Computed values

Task: estimate the r²SCAN+rVV10 result for tetragonal Cs₂RbBaBi₄O₁₂ (space group P4/mmm).
Answer: mean atomic volume 16 A^3/atom